When AsRb3S11Ta2 (space group Cc) is calculated with PBEsol, the unit cell volume (68 atoms) is 1752 Å³.
We ran PET-OMAD-S (machine-learned potential) on MoPt8Ta (space group Cmmm) and found that its unit cell volume (Z = 2) is 303.7 Å³.
When NaOSi2Y (space group R-3m) is calculated with r2SCAN, the unit cell volume (hexagonal axes, 30 atoms) is 632.4 Å³.
We ran HSE06 on Ag3Hf2TiZr6 (space group Cmmm) and found that its unit cell volume (Z = 2) is 506.9 Å³.
We ran r2SCAN+rVV10 on AlAs2Ga3P2 (space group R3m) and found that its unit cell volume (hexagonal axes) is 512.3 Å³ and its number of atoms in the cell is 24.
We ran r2SCAN+rVV10 on C2H8N4O6Zn (space group P-1) and found that its unit cell volume (42 atoms) is 383.5 Å³.
When MoW5 (space group P-3m1) is calculated with SCAN+rVV10, the unit cell volume (6 atoms) is 93.55 Å³.
When GaNi3P3 (space group Amm2) is calculated with r2SCAN+rVV10, the unit cell volume is 405.4 Å³ and the number of atoms in the cell is 28.
We ran SCAN on AsRhTi (space group F-43m) and found that its unit cell volume is 197.3 Å³ and its number of atoms in the cell is 12.
We ran r2SCAN on Ca5Rh9Si4 (space group R-3m) and found that its unit cell volume (hexagonal axes, 54 atoms) is 908.3 Å³ and its volume per atom is 16.82 Å³.
When rock-salt LiCl (space group Fm-3m) is calculated with PBE, the unit cell volume is 136.5 Å³, the number of formula units Z is 4 and the volume per atom is 17.06 Å³.
When Ga3AlO6 (space group R3) is calculated with SevenNet-l3i5+D3(BJ) (machine-learned potential), the unit cell volume (hexagonal axes) is 286.4 Å³ and the number of formula units Z is 3.
When tetragonal zircon BiO4V is calculated with PBEsol, the unit cell volume (24 atoms) is 342.0 Å³ and the volume per atom is 14.25 Å³.
When AsNbNi (space group Pnma) is calculated with r2SCAN, the unit cell volume (12 atoms) is 169.6 Å³.
We ran PBEsol on Al2HgSe2 (space group R-3m) (remark: doubtful: it relaxed to a cell whose proportions differ from the given one's by over 8%) and found that its unit cell volume (hexagonal axes) is 400.8 Å³, its number of atoms in the cell is 15 and its volume per atom is 26.72 Å³.
We ran PBEsol on AgIn2Sn2 (space group P3m1) and found that its unit cell volume (5 atoms) is 128.5 Å³.